Calculated properties

With r²SCAN+rVV10, we obtain for RbTlGe2Te3 (P213) a conventional cell volume (Z = 4) of 971.9 Å³ and a volume per atom of 34.71 Å³.